Ga1 Nb4 S8 [R3m, No. 160] was studied in DFT-r2SCAN, where its cell volume V (hexagonal axes, Z = 3) equals 761.7 Å³.
Cr2 Cu1 O7 [Cmcm, No. 63] was studied in r2SCAN+U, where its cell volume V equals 625.2 Å³, its number of atoms in the cell equals 40 and its volume per atom equals 15.63 Å³.
Within DFT-r2SCAN, Ag4 F3 H1 [Pm-3m, No. 221] is found to have a cell volume V of 113.4 Å³ and a number of formula units Z of 1.
Al1 Mo6 [C2/m, No. 12] was studied in EAM (force field), where its cell volume V equals 223.5 Å³ and its number of formula units Z equals 2.